Computed values

Crystal & Symmetry & System & Method & Remark & Result \\
\hline
K$_{2}$B$_{2}$S$_{7}$ & P$\bar{1}$, No. 2 & Vac$_\text{S}$[0] (site 3 of 4), 44-atom supercell & PBEsol & doubtful: it relaxed to a cell whose proportions differ from the given one's by over 8% & calculated widest gap in the density of states around E$_{F}$ 2.434 eV; calculated energy gap between occupied and unoccupied states 2.434 eV \\
Mn$_{2}$FeAl intermetallic & Imm2, No. 44 & - & r²SCAN & - & elastic constant C$_{11}$ 125 GPa; elastic constant C$_{12}$ 82.7 GPa; elastic constant C$_{13}$ 83.9 GPa; elastic constant C$_{22}$ 215 GPa; elastic constant C$_{23}$ 43.0 GPa; elastic constant C$_{33}$ 193 GPa \\
Ga$_{2}$CuAsSe$_{2}$ & I$\bar{4}$m2, No. 119 & - & r²SCAN & - & calculated band gap 0.2 eV \\
sodium uranium oxide NaU$_{3}$O$_{8}$ & P$\bar{6}$2m, No. 189 & - & r2SCAN+U & - & m$_{h}$* (ab plane) 7.7 m_0 \\
tetragonal scheelite bismuth vanadate & - & - & LDA & - & min. optical phonon freq. at Γ (imag. as negative) 76.04 cm-1 \\
Y$_{5}$Mg$_{4}$Hf intermetallic & P4/mmm, No. 123 & - & r²SCAN & - & N(E$_{F}$) with SOC 0.84 per eV per atom; cohesive energy with SOC 3.36 eV atom⁻¹ \\
amorphous As17Ge14Se57Te12 & - & - & r2SCAN+rVV10 & a learned potential made the glass & constant-volume specific heat (harmonic approximation, 500 K) 0.294 J/g·K; constant-volume specific heat (harmonic approximation, 600 K) 0.296 J/g·K \\
Dion–Jacobson layered perovskite Nb$_{2}$LaCsO$_{7}$ & - & holes & r2SCAN+SOC & - & peak τ-scaled power factor σS²/τ at 300 K 12 ×10¹⁰ W/(m K² s); peak τ-scaled power factor σS²/τ at 600 K 29 ×10¹⁰ W/(m K² s); peak τ-scaled power factor σS²/τ at 900 K 37 ×10¹⁰ W/(m K² s) \\
Mn$_{3}$Co$_{4}$Ga intermetallic & Im$\bar{3}$m, No. 229 & elements: metals & r²SCAN & - & minimum site-exchange energy of two unlike atoms -0.42 eV \\
Mg$_{2}$Pt$_{2}$Ga$_{3}$ intermetallic & C2/m, No. 12 & - & r²SCAN & - & ρλ along the worst axis 27.3 ×10⁻¹⁶ Ω m² \\
hafnium titanium vanadium germanide HfTiV$_{2}$Ge$_{2}$ & I4mm, No. 107 & - & r²SCAN & - & occupation n_4s per Ge atom 1.3; Ge 4s-band center vs. E$_{F}$ (occupied states) -9.33 eV; occupation n_4p per Ge atom 3.2; Ge 4p-band center vs. E$_{F}$ (occupied states) -3.21 eV \\
silver aluminum chromium selenide AgAlCr$_{4}$Se$_{8}$ & F$\bar{4}$3m, No. 216 & - & r²SCAN & - & magnetization M 0.9 μB per atom \\